First-principles data

Q: What does MEAM (force field) give for MnFe5Ni6 (space group C2/m)?
A: The volume of the unit cell (24 atoms) is 276.9 Å³.

Q: What does r²SCAN+U give for CrO7V2 (space group C2)?
A: The volume of the unit cell (Z = 2) is 254.2 Å³ and the volume per atom is 12.71 Å³.

Q: What does HSE06 give for AsGaO4 (space group C2221)?
A: The volume of the unit cell is 380.4 Å³ and the number of atoms in the cell is 24.

Task: estimate the PBEsol result for CaBi2O4 (space group Fd-3m).
Answer: volume of the unit cell (Z = 8) 969.3 Å³

Task: estimate the r2SCAN result for F6KNb (space group Fm-3m).
Answer: volume of the unit cell (Z = 4) 753.6 Å³ and volume per atom 23.55 Å³

Task: estimate the optB86b-vdW result for B2Pt6Y (space group P6/mmm).
Answer: volume of the unit cell (Z = 1) 147.7 Å³

Q: What does PBE+U give for F6PtRbV (space group Imma)?
A: The volume of the unit cell (36 atoms) is 614.9 Å³.

Q: What does EAM (force field) give for Co9FeTi2 (space group P4/mmm)?
A: The volume of the unit cell is 145.9 Å³ and the number of formula units Z is 1.

Q: What does r²SCAN+rVV10 give for CuGeSbTe (space group R-3m)?
A: The volume of the unit cell (hexagonal axes, 24 atoms) is 634.3 Å³.

Q: What does r2SCAN give for ordered Ta0.5Nb0.5CoSi (space group P-4m2)?
A: The volume of the unit cell (6 atoms) is 87.59 Å³.

Q: What does r2SCAN give for FeO3Tl (space group Pnma)?
A: The volume of the unit cell (Z = 4) is 227.6 Å³.

Task: estimate the PBE result for Hf5ZrN6 (space group C2/m).
Answer: volume of the unit cell (24 atoms) 281.8 Å³ and volume per atom 11.74 Å³

Task: estimate the r2SCAN result for K2MgPb6 (space group P-3m1).
Answer: volume of the unit cell (9 atoms) 299.1 Å³

Task: estimate the PBEsol result for ordered CaS0.5Te0.5 (space group R3m).
Answer: volume of the unit cell (hexagonal axes) 431.7 Å³ and number of atoms in the cell 12

Q: What does r2SCAN give for HfIr2TiY (space group F222)?
A: The volume of the unit cell is 409.2 Å³, the number of atoms in the cell is 20 and the volume per atom is 20.46 Å³.

Q: What does HSE06 give for CaSiO3 (space group R-3m)?
A: The volume of the unit cell (hexagonal axes) is 445.9 Å³ and the number of atoms in the cell is 45.

Task: estimate the r²SCAN+rVV10 result for Al3AsSe3 (space group Cm).
Answer: volume of the unit cell 338.4 Å³ and number of formula units Z 2

Task: estimate the r²SCAN+rVV10 result for Ag18Bi5RhSe18 (space group P1).
Answer: volume of the unit cell 967.7 Å³ and number of atoms in the cell 42

Task: estimate the r2SCAN result for In2GaPBi2 (space group F222).
Answer: volume of the unit cell 762.4 Å³, number of formula units Z 4 and volume per atom 31.77 Å³

Task: estimate the vdW-DF-cx result for ZrSeS (space group P3m1).
Answer: volume of the unit cell (Z = 1) 70.08 Å³ and volume per atom 23.36 Å³

Task: estimate the r2SCAN result for Na2O4W (space group P-1).
Answer: volume of the unit cell (14 atoms) 218.0 Å³ and volume per atom 15.57 Å³

Q: What does r²SCAN+rVV10 give for Co4NiTa (space group F-43m)?
A: The volume of the unit cell is 283.0 Å³ and the number of formula units Z is 4.

Task: estimate the PET-OMat-S (machine-learned potential) result for MnRh3Pt (space group P21/m) (remark: not the ground state).
Answer: volume of the unit cell (Z = 2) 137.9 Å³

Task: estimate the r²SCAN+U result for Nb2O4V (space group Pbcn).
Answer: volume of the unit cell (28 atoms) 321.7 Å³ and volume per atom 11.49 Å³